DFT results

According to r2SCAN meta-GGA, orthorhombic ZnSr2SbS5 (#36) has an average atomic basin volume of strontium from Bader analysis of 18.8 Å³, an average atomic basin volume of zinc from Bader analysis of 13.2 Å³, an average atomic basin volume of antimony from Bader analysis of 17.9 Å³ and an average atomic basin volume of sulfur from Bader analysis of 28.7 Å³.
According to r2SCAN meta-GGA, tetragonal Ca-Ag-Au compound Ca3Ag2Au (#123) has an average atomic basin volume of calcium from Bader analysis of 14.7 Å³, an average atomic basin volume of silver from Bader analysis of 34.2 Å³ and an average atomic basin volume of gold from Bader analysis of 34.6 Å³.
At the r2SCAN+rVV10 level, monoclinic La5ScSe6 (lanthanum scandium selenide) (#12) shows an average atomic basin volume of lanthanum from Bader analysis of 23.4 Å³, an average atomic basin volume of scandium from Bader analysis of 12.4 Å³ and an average atomic basin volume of selenium from Bader analysis of 31.9 Å³.
According to r2SCAN meta-GGA, rhombohedral Y-Mg-Ag-Sn compound YMg2Ag2Sn2 (#166) has an average atomic basin volume of yttrium from Bader analysis of 18.1 Å³, an average atomic basin volume of magnesium from Bader analysis of 6.6 Å³, an average atomic basin volume of silver from Bader analysis of 26.7 Å³ and an average atomic basin volume of tin from Bader analysis of 34.6 Å³.
According to r2SCAN meta-GGA, monoclinic Y2Ru2Ga2C (yttrium ruthenium gallium carbide) (#12) has an average atomic basin volume of yttrium from Bader analysis of 15.6 Å³, an average atomic basin volume of ruthenium from Bader analysis of 20.5 Å³, an average atomic basin volume of gallium from Bader analysis of 19.5 Å³ and an average atomic basin volume of carbon from Bader analysis of 12.8 Å³.
At the r2SCAN meta-GGA level, hexagonal ScCr6Si6 (scandium chromium silicide) (#191) shows an average atomic basin volume of scandium from Bader analysis of 10.1 Å³, an average atomic basin volume of chromium from Bader analysis of 10.8 Å³ and an average atomic basin volume of silicon from Bader analysis of 15.3 Å³.
According to r2SCAN meta-GGA, tetragonal HoTiSi (holmium titanium silicide) (#129) has an average atomic basin volume of holmium from Bader analysis of 18.1 Å³, an average atomic basin volume of titanium from Bader analysis of 13.6 Å³ and an average atomic basin volume of silicon from Bader analysis of 29.2 Å³.
According to r2SCAN meta-GGA, orthorhombic NaYSe2O6 (#33) has an average atomic basin volume of sodium from Bader analysis of 9.4 Å³, an average atomic basin volume of yttrium from Bader analysis of 12.5 Å³, an average atomic basin volume of selenium from Bader analysis of 14.9 Å³ and an average atomic basin volume of oxygen from Bader analysis of 15.9 Å³.